DFT results

PBE+U predicts that Rb$_{2}$Sb$_{2}$Co$_{2}$O$_{7}$ [C2/m, no. 12] has a volume of the conventional unit cell (26 atoms) of 520.8 Å³.